DFT results

Crystal; Symmetry; Theory; Result
BaMnMo2O8; R-3; r2SCAN+U shifted to the HSE06 gap; "long-wavelength refractive index 2.04; ε_∞ 4.14; refractive index at a wavelength of 589 nm 2.09; birefringence in the long-wavelength limit 0.058; birefringence at a wavelength of 589 nm 0.068; reciprocal dispersive power 24"
SSr3Te2; I4/mmm; r2SCAN+rVV10 shifted to the HSE06 gap; "long-wavelength refractive index 2.26; ε_∞ 5.12; refractive index at a wavelength of 589 nm 2.41; birefringence in the long-wavelength limit 0.006; birefringence at a wavelength of 589 nm 0.017; photon energy hν at the 1 per micron onset of direct absorption 3.02 eV"
K2OsCdH6; P-3m1; r2SCAN shifted to the HSE06 gap; "long-wavelength refractive index 1.88; ε_∞ 3.54; refractive index at a wavelength of 589 nm 1.94; birefringence in the long-wavelength limit 0.297; birefringence at a wavelength of 589 nm 0.353; reciprocal dispersive power 21"
Br6CdCl2Na6; Fm-3m; r2SCAN+rVV10 shifted to the HSE06 gap; "long-wavelength refractive index 1.72; ε_∞ 2.96; refractive index at a wavelength of 589 nm 1.75; reciprocal dispersive power 34; photon energy hν at the 1 per micron onset of direct absorption 4.87 eV; computed absorption threshold measured from the band-gap energy 0.29 eV"